Calculated properties

MgZrIrRh (F$\bar{4}$3m) by DFT-HSE06 -> softest optical mode frequency at q = 0 (negative if unstable) 165.2 1/cm
Dy$_3$(SeO$_3$)$_4$F (P6$_3$mc), evaluated at temperature T = 300 K by DFT-r2SCAN -> median mean free path of heat-carrying phonons 18 nm, median v$_g$ (heat carriers) 2.3 km/s, τ$_{median}$ of heat-conducting phonons 6.5 ps
MgRhF$_6$ (P312) by r2SCAN and HSE06 -> maximum thickness-shear electromechanical coupling coefficient k² 4.4 %, largest effective e$_{31}$ of a substrate-clamped film 0.51 C/m², maximum piezoelectric energy-harvesting figure of merit (FOM) 5.5 GPa
gallium nitride, substitutional Sc impurity at the Ga site neighboring a native Ga interstitial by DFT-r2SCAN (remark: Sc_Ga–Ga_i(+1) has rearranged away from the named sites) -> metastable (+2/+1) charge transition level above the VBM 1.76 eV
BaCaCuO3 (C2/m) by r2SCAN shifted to the HSE06 gap -> refractive index n$_c$ at 589 nm 1.95, refractive index at 589 nm normal to the bc plane 2.11, refractive index at 589 nm for light polarized along b 2.90
AuSiP (R3m), evaluated at temperature T = 300 K by DFT-r2SCAN -> phonon frequency at which cumulative κ$_{lat}$ reaches 50% of the total 95 1/cm, phonon frequency at which cumulative κ$_{lat}$ reaches 90% of the total 210 1/cm
sodalite-type tetracalcium trialuminate, interstitial H by r2SCAN with HSE06 band edges -> unpaired-spin count for q = +1 0.00, unpaired-spin count for q = 0 1, unpaired-spin count for q = -1 0.00
AuP (Imma), hole carriers by r2SCAN + SOC (remark: The undoped crystal's own electrons and holes change the coefficient by 10 μV/K or more up to 10¹⁸ per cm³ at 600 K and up to 10¹⁹ at 900 K, and the second set's often at heavier doping and lower temperature too. Those values hang on the gap, and on giving electrons and holes the same relaxation time. r2SCAN usually makes a gap too narrow. HSE06 gives these bands a gap of 1.19 eV) -> maximum PF/τ at 300 K 40 ×10¹⁰ W/(m K² s), maximum PF/τ at 600 K 78 ×10¹⁰ W/(m K² s), maximum PF/τ at 900 K 100 ×10¹⁰ W/(m K² s)
Rh2Bi2SeS (P21) by DFT-r2SCAN -> theoretical band gap 0.45 eV
Ni$_2$Au$_2$Zn$_3$ (C2/m) by DFT-r2SCAN -> shear modulus 39.4 GPa, modulus of elasticity in tension 109 GPa, Poisson coefficient 0.38, density 12.2 g cm⁻³, inverse volume compressibility 147 GPa, Ranganathan–Ostoja-Starzewski anisotropy index 1.6
NaCSO$_3$Cl$_3$·H$_2$O (P2$_1$/c) by r2SCAN+rVV10 -> second-order elastic constant C$_{44}$ 9.4 GPa, second-order elastic constant C$_{55}$ 7.7 GPa, second-order elastic constant C$_{66}$ 5.8 GPa, second-order elastic constant C$_{15}$ -1.8 GPa, second-order elastic constant C$_{25}$ -1.1 GPa, second-order elastic constant C$_{35}$ -2.6 GPa
rhodium phosphate (Imma) by DFT-HSE06 -> theoretical band gap 3.14 eV
Na$_2$CuMnO$_4$ (P2/m) by r2SCAN+U -> electron band mass 2.60 m_0
YSc$_2$PtAu$_2$In$_3$ (Amm2) by DFT-r2SCAN -> N(E$_F$) with SOC 0.43 per eV per atom
KNaS (Pnma), native Na interstitial, growth conditions giving the lowest defect formation energy by r2SCAN with HSE06 band edges -> defect formation energy at mid-gap 0.36 eV
LaW2Al4 (I4/mmm) by MACE-MPA-0 (machine-learned potential) -> softest optical mode frequency at q = 0 (negative if unstable) 78.35 1/cm
In$_4$Bi$_3$(001) surface (Cmcm) by r2SCAN+rVV10 -> surface energy γ 0.50 J/m^2
PdAu$_2$Bi (F$\bar{4}$3m) by DFT-r2SCAN -> reflectivity at 450 nm 54 %, reflectivity at 550 nm 70 %, reflectivity at 633 nm 62 %, reflectivity at 650 nm 61 %
Ca$_2$NiP (Amm2) by DFT-r2SCAN -> mean net atomic charge of Ca from Bader analysis 1.31 e, mean net atomic charge of Ni from Bader analysis -1.03 e, mean net atomic charge of P from Bader analysis -1.60 e
BaPd$_2$S$_4$ (P2$_1$/m), substitutional F impurity at the S site, Wyckoff position 2e at (0.8, 0.25, 0.51) by r2SCAN with HSE06 band edges -> unpaired-spin count for q = +1 0.00, unpaired-spin count for q = 0 1, unpaired-spin count for q = -1 0.00
In3WO6 (P-1) by r2SCAN+rVV10 -> net spin moment 0.00 μ_B/atom
YbZr$_2$Ru$_3$ (P4/mmm) by DFT-r2SCAN -> Yb-site μ$_{spin}$ magnitude (incl. SOC) 0.49 μ_B
Rb$_2$CuVS$_4$ (Fddd), r2SCAN+rVV10 optimized structure by PBEsol+DMFT at 600 K with a fixed double counting, paramagnetic -> theoretical band gap 1.10 eV
Zr$_4$PdCuGe$_4$P$_2$S$_2$ (P$\bar{4}$m2) by DFT-r2SCAN -> formation energy from the elements -1.03 eV/atom